Computed values

| compound | symmetry | functional | magnetic moment [μB per formula unit] |
|---|---|---|---|
| CrCoF6 | R-3, #148 | DFT (r2SCAN) | 1.00 |